At the HSE06 level, ordered InAl0.75Ga0.25O3 (P-1) shows a theoretical minimum vertical band gap of 4.059 eV. At the r2SCAN+rVV10 level, BiInS2 (P21/m) shows a total magnetic moment per atom of 0.0 μB per atom. According to r²SCAN, NiLaB4 (I4/mmm) has a reflectance at a wavelength of 450 nm of 40 %, a reflectance at a wavelength of 550 nm of 42 %, a reflectance at a wavelength of 633 nm of 46 % and a reflectance at a wavelength of 650 nm of 47 %. At the r²SCAN level, Lu4Sr3O9 (R3) shows a lattice contribution to the thermal conductivity at room temperature, maximized over direction (Boltzmann equation, r2SCAN functional) of 4.26 W/m-K. At the TM level, MgGa2GeN4 (I-42m) shows a volume of 12 A^3/atom. At the MACE-MPA-0 (machine-learned potential) level, a Pb-for-In substitution (Pb_In) (12-fold site) in In5FeLa (P4/mmm) (site fraction 1/20) (remark: not the ground state) shows a ΔE_sub of 0.2 eV. According to r²SCAN, Sc3P (Pnma) has an rms atomic displacement of scandium per Cartesian direction at 0 K of 0.048 angstrom and an rms atomic displacement of phosphorus per Cartesian direction at 0 K of 0.050 angstrom. At the PBEsol+DMFT level, Ga2NiHf6 (P-62m) (-0.5% axial strain in the [0001] direction) shows a largest local d moment surviving at long times in the paramagnet of 0.039 Bohr magnetons, a largest equal-time local magnetic moment of any d shell of 1.067 Bohr magnetons and a quasiparticle mass enhancement factor m*/m_b of 1.012. According to PBEsol, Cu4RhNb (F-43m) (at p = 9 GPa) (remark: without LO-TO splitting) has an ω_max(Γ) of 425 cm-1. According to r²SCAN, Tl9Rb5 (P-62m) has a formation energy of -0.2 eV atom⁻¹. According to r²SCAN, VAg2BaTeS2Se (P1) (remark: doubtful: it includes the strain energy of another functional's geometry) has a formation energy of -0.9 eV atom⁻¹. At the r2SCAN with hybrid band edges level, amorphous Ga2O3 on GaN(0001) (remark: a learned potential made the glass; this method failed its lab check) shows a VBO (barrier for holes) of 1.16 eV and an internal photoemission threshold of 3.41 eV. Experiment gives the interface of GaN with Ga2O3 a valence band offset of 0.9 eV (GaN's edge is the higher, anodic oxidation, P-F plot).